At the DFT-r2SCAN level, MgZrRhIn (F-43m) shows a gap slope with pressure of 13.1 meV/GPa, a theoretical gap slope with log volume of -1.63 eV, a theoretical least direct gap slope with log volume of -1.46 eV and a hydrostatic bulk modulus of 124 GPa.

At the r2SCAN+rVV10 level, C14H19NO3S (P-1) shows a mean Bader basin volume (C) of 9.0 Å³, a mean Bader basin volume (H) of 6.2 Å³, a mean Bader basin volume (O) of 16.9 Å³, a mean Bader basin volume (N) of 11.2 Å³ and a mean Bader basin volume (S) of 5.5 Å³.

At the MS-PBEl level, the (110) surface of HfTiFeIr (F-43m) (8.8 Å film) (remark: doubtful) shows a theoretical band gap of 0.00 eV.

According to DFT-r2SCAN, BaCoGa2 (Cmcm) has a nearest neighbours (Co–Ga) of 2.49 Å and a nearest neighbours (Ba–Co) of 3.40 Å.